DFT results

CuAsTeO6 (P-31c, no. 163) was studied in DFT-r2SCAN (remark: without LO-TO splitting), where its highest zone-center phonon frequency equals 675 cm-1. CuMnGaS3 (Cm, no. 8) was studied in r2SCAN shifted to the HSE06 gap, where its computed onset above band gap equals 0.19 eV, its onset of direct absorption at 10 per μm equals 3.01 eV, its direct absorption at 589 nm equals 0.48 per μm and its efficiency of an ideal solar cell 0.5 μm thick by direct absorption equals 17.3 %. Within DFT-r2SCAN, Nb3In (Cmcm, no. 63) is found to have a field gradient Vzz (In) of -2.10 ×10²¹ V/m², a field gradient's asymmetry (In) of 0.35, a quadrupole coupling size (In) of 39.2 MHz and a highest NQR line (In) of 6.47 MHz. Within rVV10, PbSiC3 (R-3m, no. 166) is found to have a density of states within about 0.2 eV of the Fermi level of 0.134 states/eV per atom. Within r2SCAN+rVV10, Ba5SiO4Br6 (C2/c) is found to have an elastic constant (C11) of 50.8 GPa, an elastic constant (C12) of 20.6 GPa, an elastic constant (C13) of 24.1 GPa, an elastic constant (C22) of 60.5 GPa, an elastic constant (C23) of 33.1 GPa and an elastic constant (C33) of 76.0 GPa. Y6GeS5 (C2/m, no. 12) was studied in DFT-r2SCAN, where its mean Bader charge (Y) equals 1.75 e, its mean Bader charge (Ge) equals -2.19 e and its mean Bader charge (S) equals -1.66 e. Within r2SCAN+rVV10, K4Ac3PuS8 (R-3m, no. 166) is found to have a computed band gap of 0.98 eV. Within DFT-PBEsol, MnPtCu2 (I4/mmm, no. 139) is found to have a formation energy of -0.13 eV/atom. CoCr2Ti3(PO4)6 (P1, no. 1) was studied in r2SCAN+U, where its nearest neighbours (P–O) equals 1.48 Å, its nearest neighbours (Ti–O) equals 1.86 Å, its nearest neighbours (Co–O) equals 1.99 Å and its nearest neighbours (Cr–O) equals 2.08 Å. Within r2SCAN+rVV10, cubic Mg2Ge(111) deposited on cubic Rb2SnCl6(111) is found to have a work of separation of 0.628 J/m² and a shortest distance across of 2.28 Å. CaBr2 (Fm-3m) was studied in DFT-r2SCAN, where its formation energy equals -2.35 eV/atom. In the lab, CaBr2 (CaCl2 type, Pnnm) shows a formation enthalpy of -683 kJ/mol. Within PET-OMAD-S (machine-learned potential), Nb3MoSi2Ge2 (Pmm2, no. 25) (remark: doubtful: it relaxed to a cell whose proportions differ from the given one's by over 8%) is found to have a bulk modulus of 151 GPa. Ti2SiC (P4/mmm, no. 123) was studied in DFT (LDA), where its volume equals 12.6 Å³/atom. Within DFT-HSE06, Tl2GaVCl6 (P-1) is found to have a sizes of the largest moments within atomic spheres (V) of 1.76 μB. Within DFT-r2SCAN, Ta2Pt9In (P4/mmm, no. 123) is found to have a quadrupole coupling size (In) of 62.9 MHz and a highest NQR line (In) of 10.5 MHz. Within DFT-r2SCAN, ZnAs2O4 (zinc metaarsenite) (P4_2/mbc, no. 135) is found to have a highest phonon frequency of 815 cm-1, a mean phonon frequency of 332 cm-1, a Debye temperature of the mean phonon frequency of 638 K, a widest phonon gap of 31 cm-1, a zero point energy of 61.8 meV/atom and an isochoric specific heat at 298 K of 0.490 J/(g K). Within DFT-r2SCAN, CrB-type niobium monoboride is found to have an elongation of the equilibrium shape of 1.02, a flatness of the equilibrium shape of 1.06, a share of the equilibrium shape on its main form of face of 39 %, a mean surface energy of the equilibrium shape of 3.307 J/m², a formation energy of a 5 nm particle of -0.552 eV per atom and a sphericity of the equilibrium shape of 0.95. Within r2SCAN+U, quadruple perovskite TmCu3Fe4O12 (remark: 4f levels left out) is found to have an energy above hull of 39 meV/atom, a density of 6.49 g/cm³ and a net moment without 4f moments of 0.00 μB per formula unit. Within r2SCAN with spin–orbit coupling, mobile holes (h⁺) in Ag3TaTe4 (P-43m, no. 215) is found to have a Seebeck coefficient at 600 K (doping 1e+18 per cm³) of 585 μV/K, a Seebeck coefficient at 600 K (doping 1e+19 per cm³) of 388 μV/K, a Seebeck coefficient at 600 K (doping 1e+20 per cm³) of 206 μV/K and a Seebeck coefficient at 600 K (doping 1e+21 per cm³) of 77 μV/K. LiTiTe2 (P-3m1, no. 164) was studied in DFT-r2SCAN, where its mean Bader charge (Li) equals 0.89 e, its mean Bader charge (Ti) equals 1.45 e and its mean Bader charge (Te) equals -1.17 e. Within DFT-HSE06, substitutional antimony on the tellurium site in Ge(TeO3)2 (P2_1/c, no. 14) is found to have a transition level above valence band (+3/+1) of 0.71 eV, a transition level below conduction band (+3/+1) of 4.67 eV, a transition level above valence band (+1/0) of 0.89 eV, a transition level below conduction band (+1/0) of 4.49 eV, a transition level above valence band (0/-1) of 1.75 eV and a transition level below conduction band (0/-1) of 3.63 eV. Within r2SCAN+D3(BJ), MgZn4O5 (Immm) is found to have a formation energy of -1.86 eV/atom. Mg2BeHg3Se3Te3 (Cm, no. 8) was studied in DFT-r2SCAN, where its formation energy equals -0.60 eV/atom. AgTeO3 (P2_1/c, no. 14) was studied in DFT-r2SCAN, where its elastic constant (C44) equals 37.1 GPa, its elastic constant (C55) equals 30.1 GPa, its elastic constant (C66) equals 15.5 GPa, its elastic constant (C15) equals -6.1 GPa, its elastic constant (C25) equals 5.4 GPa and its elastic constant (C35) equals -6.7 GPa.